First-principles data

formula & space group & system & theory & remark & result \\
\hline
CdIn$_2$Br$_4$ & Pbam, #55 & - & r²SCAN+rVV10 & - & Br 4p-band center vs. VBM (occupied states) -2.62 eV \\
C2/m Ni3Sn4(001) on P4mm PbTiO3(100) & - & - & r²SCAN+rVV10 & this method failed a lab check: work of separation & work of separation per unit area 1.21 J m⁻² \\
Hf$_{15}$VO$_{32}$ & Im$\bar{3}$m, #229 & - & DFT-r2SCAN & - & mass per unit volume 10.62 g/cm³; ΔE vs. competing phases 107 meV atom⁻¹ \\
In2GeTe & I-42d & - & DFT-r2SCAN & - & highest principal lattice thermal conductivity (LTC) at 300 K from an r2SCAN phonon BTE calculation 5.70 W/(m K) \\
KAu$_2$SbS$_4$ & I222, #23 & - & r²SCAN+rVV10 & - & ΔE(VB1–VB2) 0.77 eV \\
La$_5$MgAl$_3$ & P6$_3$/mcm, #193 & - & DFT-r2SCAN & - & R(450 nm) 63 %; R(550 nm) 62 %; R(633 nm) 61 %; R(650 nm) 61 % \\
Ag2Mn2GeS6 & C2/m & - & DFT-r2SCAN & - & F$_{vib}$(50 K) 35 meV atom⁻¹; F$_{vib}$(100 K) 30 meV atom⁻¹; F$_{vib}$(200 K) 11 meV atom⁻¹; F$_{vib}$(298 K) -18 meV atom⁻¹; F$_{vib}$(600 K) -151 meV atom⁻¹; F$_{vib}$(1000 K) -385 meV atom⁻¹ \\
HP-Bi2O3 & P31c & +0.8% biaxial strain in the (0001) plane & DFT-r2SCAN & - & strain-induced change in total energy 0.719 meV atom⁻¹; mean in-plane stress (negative in compression) 0.866 GPa \\